In<sub>4</sub>SbAs<sub>3</sub> (P-43m) was studied in r2SCAN with spin-orbit coupling, where its E<sub>inv</sub> (r2SCAN, negative for inverted bands) equals -0.19 eV.